Simulation summary

At the r2SCAN level, MnRh4Zn5 in C2/m, #12 shows a field gradient Vzz (Mn) of 2.43 ×10²¹ V/m², a field gradient's asymmetry (Mn) of 0.27, a quadrupole coupling size (Mn) of 19.4 MHz and a highest NQR line (Mn) of 5.73 MHz.